Computed values

monoclinic ordered Ge0.75Si0.25O2 (space group P2/m) by rigid-ion Morse (force field) => unit cell volume 109.6 Å³, number of atoms in the cell 12, volume per atom 9.135 Å³
RuSi (space group Fm-3m) by DFT (LDA) => cell volume V (8 atoms) 112.2 Å³
tetragonal MoP (space group I41md) by DFT (LDA) => volume of the unit cell 112.3 Å³, number of atoms in the cell 8
Cu4ZnGa2GeS8 (space group P-42m) by r2SCAN+rVV10 => cell volume V (Z = 1) 293.1 Å³
hexagonal ordered MoAs0.5P0.5 (space group P-6m2) by MACE-MPA-0 (machine-learned potential) => unit cell volume (4 atoms) 59.68 Å³, volume per atom 14.92 Å³
trigonal Pb2CGe (space group P3m1) by rev-vdW-DF2 => unit-cell volume 183.0 Å³, number of atoms in the cell 8
Au7Pt (space group Fm-3m) by DFT-PBEsol => cell volume V (Z = 4) 534.8 Å³
hexagonal Li2Ta3S6 (space group P63/mcm) by DFT (r2SCAN) => unit cell volume 376.2 Å³, number of atoms in the cell 22
cubic Ba2ZrSnO6 (space group Fm-3m) by DFT (r2SCAN) => unit-cell volume 578.3 Å³, number of formula units Z 4, volume per atom 14.46 Å³
Sc2Ge (space group P63/mmc) by DFT (LDA) => unit cell volume (6 atoms) 110.4 Å³
zincblende ZnTe by DFT (LDA) => unit-cell volume (Z = 4) 213.4 Å³
Cs3Sb2I9 (space group P-3m1) by PBE+D3 => volume of the conventional unit cell 633.8 Å³, number of atoms in the cell 14